Computed values

FeTiH₆ (#216); PBEsol, harmonic; ratio of the lowest phonon gap's upper edge to its lower (1 if there is no gap) by PBEsol: 1.24; zero-point energy by PBEsol: 164.1 meV per atom; vibrational entropy at 298 K by PBEsol: 72.0 J/(mol K); harmonic heat capacity at 298 K by PBEsol: 87.2 J/(mol K)
AlScN₂ (#166); DFT (PBEsol); lowest optical phonon at the zone centre (negative if imaginary): 217.2 cm⁻¹; mean linear thermal expansion coefficient at 300 K: 7.678 10⁻⁶/K; thermal expansion coefficient across the c axis at 300 K: 7.505 10⁻⁶/K; thermal expansion coefficient along the c axis at 300 K: 8.026 10⁻⁶/K; mean Grüneisen parameter at 300 K: 1.769; heat capacity at constant pressure at 300 K: 72.16 J/(mol K)
La₆B₂N₇ (#12); a learned potential, harmonic, on a structure that the potential relaxed and DFT didn't; ratio of the lowest phonon gap's upper edge to its lower (1 if there is no gap) by a learned potential: 1.01; zero-point energy by a learned potential: 63.2 meV per atom; vibrational entropy at 298 K by a learned potential: 340 J/(mol K)
B1 CaS; DFT (PBE); mean linear thermal expansion coefficient at 300 K: 14.51 10⁻⁶/K; mean Grüneisen parameter at 300 K: 1.508; heat capacity at constant pressure at 300 K: 47.18 J/(mol K); entropy at 298.15 K: 57.48 J/(mol K); vs experiment: linear thermal expansion coefficient = 17 10⁻⁶/K (rock salt, 298 K), heat capacity = 47.4 J/(mol K) (single crystal, 298 K), standard entropy = 56.5 J/(mol K) (B1, 298 K)